compound; symmetry; case; method; remark; result; experiment
K2EuGeSe5; P21/c; -; r2SCAN+rVV10; -; "energy above the convex hull 17 meV/atom; cohesion energy 3.63 eV atom⁻¹; D_calc 4.53 g/cm³"; density = 4.404 g/cm³ (monoclinic, 167 K, X-ray density)
inverse Heusler Mn2CoSi; #216; -; HSE06 hybrid DFT; doubtful; lowest optical-branch frequency at the BZ center (negative for an imaginary mode) 164.9 cm-1; -
LaLuO3; #62; -; HSE06+BSE; doubtful; "EB of the lowest-lying direct exciton 0.528 eV; E_opt (first bright exciton) 5.784 eV; refractive index at 589 nm including excitonic effects 2.087"; -
Ba2Zn2Ga2Cr7Sn2O22; P-3m1; -; r2SCAN+U; -; calculated energy band gap 0.00 eV; -
CsKNa2Te2; P4mm; -; PET-OMAD-S+D3(BJ) (machine-learned potential); -; "lowest optical-branch frequency at the BZ center (negative for an imaginary mode) 52.69 cm-1; average lattice thermal conductivity at 300 K 1.057 W m⁻¹ K⁻¹; phonon thermal conductivity perpendicular to the c-axis at 300 K 1.241 W m⁻¹ K⁻¹; lattice thermal conductivity parallel to c (300 K) 0.687 W m⁻¹ K⁻¹; isotopically pure lattice thermal conductivity κ_pure at 300 K, averaged over x, y and z 1.060 W m⁻¹ K⁻¹"; -
Zr2O(PO4)2; Cmce; -; r2SCAN meta-GGA; -; "bulk modulus divided by modulus of rigidity 2.45; vl 8.16 km s⁻¹; shear wave velocity 4.20 km s⁻¹; average sound speed v_avg 4.70 km s⁻¹; T_Debye 591 K; lower limit of lattice thermal conductivity 1.6 W m⁻¹ K⁻¹"; -
Zr3As; Pm-3n; -; DFT-LDA; -; lowest optical-branch frequency at the BZ center (negative for an imaginary mode) 72.76 cm-1; -
CsNiScS3; #11; -; r2SCAN+rVV10; -; "average Cs Bader charge 0.81 e; average Ni Bader charge 0.63 e; average Sc Bader charge 1.86 e; average S Bader charge -1.10 e"; -
SrMgAg5; #119; -1.5% axial strain in the [001] direction; PET-OMAD-S (machine-learned potential); -; lowest optical-branch frequency at the BZ center (negative for an imaginary mode) 62.19 cm-1; -
uraninite (UO2); -; -; r2SCAN+D4; -; "isotropic modulus of rigidity 88.3 GPa; E_iso 231 GPa; Poisson's ratio of a randomly oriented polycrystal 0.310; single-crystal elastic constant C11 375 GPa; single-crystal elastic constant C12 116 GPa; single-crystal elastic constant C13 116 GPa"; shear modulus = 87 GPa (ceramic, 298 K), Young's modulus = 192.9 GPa (ceramic, 298 K, sample density 10.37 g/cm3), Poisson's ratio = 0.324 (fluorite, 296 K, Hill average of measured single-crystal constants, ultrasonic pulse), C11 = 389 GPa (uraninite, 298 K), C12 = 118.7 GPa (298 K)
Fm-3m TiN(100) on R-3m RbHoS2(10-14); -; -; r2SCAN+rVV10 with HSE06 band edges; "this method failed a lab check: a barrier's change between two metals on one substrate; 4f levels left out"; "barrier height ΦBn 0.519 eV; barrier height ΦBp 2.64 eV"; -
Np2Se5; P42/nmc; -; r2SCAN meta-GGA; -; "absorptive part of the interband relative permittivity at 3 eV 5.3; absorptive part of the interband relative permittivity at 5 eV 9.7"; -